crystal  space group  system  theory  result
Sr2CuO2Cl2  I4/mmm  at 300 K  DFT-r2SCAN  lattice thermal conductivity within one 100 nm grain (a) 4.5 W/(m K); lattice thermal conductivity within one 100 nm grain (b) 4.5 W/(m K); lattice thermal conductivity within one 100 nm grain (c) 0.98 W/(m K)
rhombohedral La2ZnRuO6  No. 148  -  DFT-r2SCAN  field gradient Vzz (O) 6.54 ×10²¹ V/m²; field gradient's asymmetry (O) 0.17; quadrupole coupling size (O) 4.05 MHz; highest NQR line (O) 1.21 MHz